Ti5Al2C3 (0001) (R-3m)/AlSb (110) (F-43m) interface by r²SCAN+rVV10 (remark: this method failed a lab check: work of separation) → interface separation energy 2.59 J m⁻²